DFT results

The (11-20) face of Ba2Zn2O2SeTe (space group P3m1) (slab thickness = 6.3 Å) was studied in HSE, where its surface energy equals 0.41 J/m². Electrons in TmBi2O4I (space group P4/mmm) was studied in r2SCAN with spin–orbit coupling, where its Seebeck coefficient at 900 K (doping 1e+18 per cm³) equals -474 μV/K, its Seebeck coefficient at 900 K (doping 1e+19 per cm³) equals -280 μV/K and its Seebeck coefficient at 900 K (doping 1e+20 per cm³) equals -111 μV/K. The (110) face of Ti5MnRh4 (space group P4/mmm) (slab thickness = 8.4 Å) was studied in PET-OMat-S (machine-learned potential), where its surface energy equals 1.95 J/m². YRu2P2 (space group I4/mmm) was studied in HSE (remark: doubtful: it includes the strain energy of another functional's geometry), where its formation energy equals -1.26 eV per atom. Sr2CdPuO6 (space group P21/c) was studied in r²SCAN, where its magnetic moment equals 0.00 μB per atom. Ag2GeTeO6 (space group R3) was studied in r²SCAN (remark: signs depend on the cell's orientation), where its electrons' part of the Pockels coefficient (r33) equals 1.54 pm/V, its electrons' part of the Pockels coefficient (r22) equals 0.14 pm/V, its electrons' part of the Pockels coefficient (r41) equals 0.00 pm/V, its electrons' part of the Pockels coefficient (r51) equals 0.25 pm/V, its electrons' part of the Pockels coefficient (r11) equals -0.03 pm/V and its electrons' part of the Pockels coefficient (r13) equals 0.25 pm/V. ordered Cu2GeSe0.5S0.5Te2 (space group Cm) was studied in GGA-PBEsol, where its volume equals 23.8 Å³ per atom. a Mo2GaC(0001) [P63/mmc]/CrCl3(0001) [R-3] stack was studied in r2SCAN+rVV10 (remark: this method failed a lab check: work of separation), where its work of separation equals 1.33 J/m². Within r2SCAN+rVV10, C16H20Cu2MgN2O22 (space group P-1) is found to have a bulk over shear modulus of 2.29, a longitudinal sound speed of 4.43 km/s, a transverse sound speed of 2.33 km/s, a mean sound speed of 2.61 km/s, a Debye temperature of 373 K and a minimum lattice thermal conductivity of 1.2 W/(m K). Bi3Ir on amorphous HfSiO4 was studied in r2SCAN with HSE06 band edges (remark: a learned potential made the glass; doubtful), where its hole barrier equals 4.46 eV. Within r²SCAN, fluorite-type ScH2 (space group Fm-3m) is found to have an interband ε2 (0.5 eV) of 0.00, an interband ε2 (0.75 eV) of 0.00, an interband ε2 (1 eV) of 0.00, an interband ε2 (1.25 eV) of 0.11, an interband ε2 (1.5 eV) of 1.2 and an interband ε2 (2 eV) of 8.6. Li2Ni3O5 (space group C2/m) was studied in r2SCAN+U, where its formation energy equals -1.44 eV per atom. Within r²SCAN, CrRh5Pt2 (space group I4/mmm) is found to have an electrons per atom (filled shells, Cr 3d) of 4.8, a band centre from the Fermi level (filled shells, Cr 3d) of -2.37 eV, an electrons per atom (filled shells, Rh 4d) of 8.2, a band centre from the Fermi level (filled shells, Rh 4d) of -3.00 eV, an electrons per atom (filled shells, Pt 5d) of 8.9 and a band centre from the Fermi level (filled shells, Pt 5d) of -3.71 eV. Within r2SCAN+rVV10, alpha-ZrNI (space group Pmmn) is found to have a field gradient Vzz (Zr) of 11.0 ×10²¹ V/m², a field gradient's asymmetry (Zr) of 0.35, a quadrupole coupling size (Zr) of 46.7 MHz, a highest NQR line (Zr) of 13.7 MHz, a field gradient Vzz (N) of 0.55 ×10²¹ V/m² and a field gradient's asymmetry (N) of 0.85. Va_{Al} in ScAl3C3 (space group P63/mmc) (4f site at (1/3, 2/3, 0.63), at the chemical potential limit minimizing the defect formation energy) was studied in r2SCAN with HSE06 band edges, where its formation energy with Fermi level in mid gap equals 3.48 eV. Within r2SCAN and r2SCAN+rVV10, CdZn3Se4 (space group P-4m2) is found to have an electronic permittivity of 6.46, an ionic permittivity of 3.11, a refractive index of 2.54, a birefringence of 0.013, a reflectance below the gap of 0.189 and an electronic polarisability of 29.3 Å³ per formula unit. Within r2SCAN+rVV10, KTl2SeF (space group P21/m) is found to have an energy above hull of 87 meV/atom, a cohesive energy of 3.20 eV/atom, a density of 6.58 g/cm³ and a formation energy with spin-orbit coupling of -1.312 eV/atom. Sr3Pt2Ga4 (space group C2/m) was studied in r²SCAN, where its resistivity times mean free path along worst axis equals 47.4 ×10⁻¹⁶ Ω m². Within r2SCAN+rVV10, CsFe2S3 (space group Cmcm) is found to have an energy above hull of 0.0 meV/atom, a cohesive energy of 4.26 eV/atom and a density of 3.80 g/cm³. ordered Ta2.5Nb0.5C2 (space group P4/m) (under 6 GPa) was studied in CHGNet 0.3.0 (machine-learned potential), where its lowest optical phonon at the zone centre (negative if imaginary) equals 58.87 cm⁻¹. Within r2SCAN+U, LiCuPdF6 (space group Pc) is found to have a volume of 11.3 Å³ per atom. Within r²SCAN, K2TcF6 (space group P-3m1) is found to have a bulk modulus of 33 GPa. LiAgZnSiSe3Te (space group P1) was studied in MACE-MPA-0 (machine-learned potential), where its shear modulus (Hill average) equals 14.36 GPa, its Young's modulus (Hill average) equals 38.15 GPa, its Poisson's ratio (Hill average) equals 0.328, its longitudinal speed of sound in a polycrystal equals 3.472 km/s, its transverse speed of sound in a polycrystal equals 1.757 km/s and its elastic Debye temperature equals 199.1 K. Within r²SCAN, Cs4B6Bi5Sb6 (space group F23) (temperature: 300) is found to have a share of the heat-carrying phonons' scattering that is by four-phonon collisions at 300 K by the Boltzmann equation in r2SCAN of 9.0 % and a free path beyond which half of the heat is carried at 300 K by the Boltzmann equation in r2SCAN of 13.7 nm. Mn2IBr2F (space group P3m1) was studied in r2SCAN+U+rVV10, where its elastic constant (C11) equals 59.0 GPa, its elastic constant (C12) equals 39.7 GPa, its elastic constant (C13) equals 16.1 GPa, its elastic constant (C33) equals 36.6 GPa, its elastic constant (C44) equals 8.9 GPa and its elastic constant (C14) equals -2.6 GPa. Within r²SCAN, CoNi14Al (space group Amm2) is found to have a resistivity times mean free path along worst axis of 11.3 ×10⁻¹⁶ Ω m² and a spin polarisation of current of 61 %. Va_{Zr}[0] in ZrTa2WC4 (space group I-4m2) (simulation box of 32 atoms) was studied in r²SCAN, where its density of states within about 0.4 eV of the Fermi level equals 0.250 states/eV per atom. Ca2NiAu3Ga4 (space group P-4m2) (+3.6% (100) biaxial strain) was studied in r2SCAN+rVV10, where its volume equals 19.3 Å³ per atom. Within r²SCAN, HfZr2InC (space group P4/mmm) is found to have an interband ε2 (3 eV) of 24 and an interband ε2 (5 eV) of 8.0. Within r²SCAN, Ba2Mg6Sn3 (space group P-62m) is found to have a bulk modulus of 37 GPa. Sr3Zn4 (space group Immm) was studied in r²SCAN, where its density equals 4.32 g/cm³, its energy above competing phases equals 2 meV/atom, its cohesive energy equals 1.83 eV/atom and its states at Fermi level equals 0.90 per eV per atom. ZnCo(PO4)(OH) (space group P-1) (at 300 K) was studied in r2SCAN+U, where its frequency below which heat is carried in 100 nm grains (50%) equals 68 cm-1 and its frequency below which heat is carried in 100 nm grains (90%) equals 173 cm-1.